Calculated properties

## γ-iron
r2SCAN results
unit cell volume (4 atoms): 48.56 Å³

## triclinic InCrSn2Cl8 [#2]
r²SCAN+U+rVV10 results
unit cell volume: 315.5 Å³
number of atoms in the cell: 12

## Ca2YZn3 [P4/mmm]
PET-OMAD-S (machine-learned potential) results
unit cell volume (Z = 1): 137.6 Å³

## tetragonal SrMgTaPt2 [#119]
HSE06 results
unit cell volume: 215.9 Å³
number of atoms in the cell: 10

## Ca4SiO2 [P4/nmm]
r2SCAN results
unit cell volume (42 atoms): 852.2 Å³
volume per atom: 20.29 Å³

## FeRuNi2 [Fm-3m]
LDA results
remark: not the ground state; doubtful
unit cell volume (16 atoms): 177.3 Å³
volume per atom: 11.08 Å³

## monoclinic Cs5Sc2Ga3S10 [#15]
HSE06 results
unit cell volume: 2700 Å³
number of atoms in the cell: 80
volume per atom: 33.75 Å³

## orthorhombic CdZnSnO4 [#74]
PBEsol results
unit cell volume (Z = 4): 357.2 Å³

## C15 SrPd2
revTPSS results
unit cell volume: 476.6 Å³
number of atoms in the cell: 24

## Zr2PbC MAX phase
r2SCAN results
unit cell volume (8 atoms): 149.4 Å³

## orthorhombic Bi2ZrO5 [#62]
r2SCAN results
unit cell volume: 427.5 Å³
number of atoms in the cell: 32

## monoclinic GeC2O4 [#15]
r²SCAN+rVV10 results
unit cell volume: 352.4 Å³
number of atoms in the cell: 28

## hexagonal HfTiP [#189]
HSE12 results
unit cell volume: 142.4 Å³
number of atoms in the cell: 9

## fluorite-type scandium dihydride [#225]
rev-vdW-DF2 results
unit cell volume (12 atoms): 107.5 Å³

## CaLa2Ru6P6 [Immm]
r2SCAN results
unit cell volume: 522.9 Å³
number of formula units Z: 2

## tetragonal Y3Ge6N11 [#100]
PBEsol results
unit cell volume (Z = 2): 533.6 Å³

## orthorhombic LiBa2SrN [#63]
r²SCAN+rVV10 results
unit cell volume: 763.6 Å³
number of formula units Z: 4

## orthorhombic NbMo [#65]
PBE results
unit cell volume: 66.99 Å³
number of atoms in the cell: 4

## monoclinic SrMg3Al2 [#12]
r2SCAN results
unit cell volume: 613.9 Å³
number of formula units Z: 4

## hexagonal TaWGe [#189]
PBEsol results
unit cell volume: 142.0 Å³
number of atoms in the cell: 9

## cubic lanthanum aluminate
PBE results
unit cell volume (5 atoms): 55.72 Å³

## orthorhombic Cu2HgSnSe2Te2 [#42]
PET-OMat-S (machine-learned potential) results
unit cell volume (32 atoms): 904.5 Å³

## monoclinic ThTi2O6 (thorium titanate) [#15]
PET-MAD-S 1.6 (machine-learned potential) results
unit cell volume: 436.6 Å³
number of formula units Z: 4

## orthorhombic W3ReS8 [#25]
r²SCAN+D3(BJ) results
unit cell volume (Z = 1): 214.9 Å³

## rhombohedral MgBeMn2Te4 [#160]
MACE-MPA-0 (machine-learned potential) results
remark: not the ground state
unit cell volume (hexagonal axes, Z = 3): 738.3 Å³
volume per atom: 30.76 Å³

## trigonal TaNb2MoP4 [#156]
SCAN results
unit cell volume (8 atoms): 123.8 Å³
volume per atom: 15.47 Å³

## orthorhombic Ta2NbMoCo2 [#42]
r2SCAN results
unit cell volume: 359.1 Å³
number of formula units Z: 4

## tetragonal CuIn4 [#88]
PET-OMat-S (machine-learned potential) results
unit cell volume (Z = 4): 478.7 Å³

## monoclinic CuNbO4 [#13]
r2SCAN results
unit cell volume: 130.2 Å³
number of atoms in the cell: 12
volume per atom: 10.85 Å³

## rutile magnesium fluoride [#136]
r²SCAN+D3 results
unit cell volume: 64.44 Å³
number of atoms in the cell: 6

## Rh6Al5Ga3 [Pm]
PBEsol results
unit cell volume: 203.8 Å³
number of atoms in the cell: 14

## Fe3Al8 [C2/c]
r2SCAN results
unit cell volume (Z = 4): 594.0 Å³